Simulation summary

With r2SCAN+U, we obtain for LiTl₂Pu₃O₁₂ (C2/m, no. 12) a distance to the convex hull of 204 meV/atom and a density of 7.32 g/cc. Calculations on RuAl14 (P42/mnm) with r²SCAN yield a (ρλ)_max (worst transport axis) of 15.9 ×10⁻¹⁶ Ω m². With r2SCAN + spin-orbit coupling, we obtain for electrons in chalcopyrite CuInSe2 (I-42d) (remark: The undoped crystal's own electrons and holes change the coefficient by 10 μV/K or more up to 10¹⁸ per cm³ at 300 K, up to 10¹⁸ at 600 K and up to 10¹⁹ at 900 K, and the second set's often at heavier doping and lower temperature too. Those values hang on the gap, and on giving electrons and holes the same relaxation time. r2SCAN can close a real gap) a thermoelectric power at 900 K and a carrier density of 1e+18 cm⁻³ of -62 uV/K and a thermoelectric power at 900 K and a carrier density of 1e+19 cm⁻³ of -83 uV/K. With r²SCAN, we obtain for VPd₂Pt₈ (C2/m, no. 12) an electronic DOS at the Fermi energy of 1.17 per eV per atom. Calculations on Sr₂RhSi (Amm2, no. 38) with r²SCAN yield an unscreened Drude plasma frequency ħω_p of 3.48 eV, a smallest eigenvalue of the unscreened plasma frequency tensor of 1.40 eV, a lowest plasmon frequency of 6.53 eV, a plasmonic quality factor −ε1/ε2 at 633 nm of 0.25 and a fraction of incident sunlight absorbed by an opaque specimen of 48 %. Calculations on boron at a substitutional site next to an interstitial sodium atom in c-Si with r²SCAN yield a pair binding energy (B_{Si} (q = -1) + Naᵢ (q = +1) -> (B_{Si}-Naᵢ) (q = 0), energy cost of separating the pair) of 0.27 eV. Calculations on Mg₆CuIn (I4/mmm, no. 139) with r²SCAN yield a N_3d(EF) of Cu in states/(eV·Cu atom) of 0.076, a N_5s(EF) of In in states/(eV·In atom) of 0.074 and a N_5p(EF) of In in states/(eV·In atom) of 0.50. Calculations on Nb4InAlC2 (P-6m2) with BEEF-vdW yield a volume per atom of 15.3 A^3/atom.